compound & space group & case & functional & result \\
\hline
CuKBr₂ & Cmcm & - & r2SCAN+rVV10 & formation enthalpy -1.14 eV atom⁻¹ \\
LaScSi4 & Pbam & - & r2SCAN meta-GGA & plasma energy 2.88 eV; rms band velocity at the Fermi level 4.13 ×10⁵ m/s; ρ0 × λ 26.7 ×10⁻¹⁶ Ω m²; plasma frequency along the direction where it is lowest 2.29 eV; maximum Drude plasma frequency 3.23 eV; resistivity scaling figure of merit ρλ for the best axis 22.8 ×10⁻¹⁶ Ω m² \\
Au₂Ca₃Sr₄ & C2/m & neutral vacant strontium site (15-fold site), supercell of 27 atoms & HSE06 hybrid DFT & D(E) averaged from about 0.4 eV below to about 0.4 eV above EF 0.735 states/eV per atom \\
V3W & Fm-3m & - & SOGGA & mean atomic volume 13.6 A^3/atom \\
GaKTe₂ & I4/mcm & - & DFT (PBEsol) & min. optical phonon freq. at Γ (imag. as negative) 56.30 cm-1 \\
PbSiF6 & R-3m & - & r2SCAN meta-GGA & ratio of bulk modulus to shear modulus 2.74; longitudinal acoustic velocity 4.27 km/s; shear wave velocity 2.12 km/s; average sound velocity 2.37 km/s; TD 308 K; minimum lattice contribution to the thermal conductivity 0.90 W/m-K \\
Na6Sr3P4S16 & R3m & - & r2SCAN meta-GGA & absolute value of eQV_zz/h at the strontium nucleus 41.0 MHz; Sr NQR frequency ν_NQR (highest line) 6.55 MHz \\
CuRh₆Nb₅ & Immm & - & r2SCAN meta-GGA & density of states at the Fermi energy 0.65 per eV per atom \\